Computed values

Compound, Space group, Case, Theory, Lowest optical phonon at the zone centre (negative if imaginary) [cm⁻¹]
Pb₃Hf₂O₇, I4/mmm, on the lattice of Ba3Hf2O7, DFT-HSE06, -123.4